DFT results

GeInNi2(0 0 1) surface (P21/m, No. 11) / RPBE (remark: on (001), next to In and Ni) / energy of H2's fragments side by side in RPBE: 0.55 eV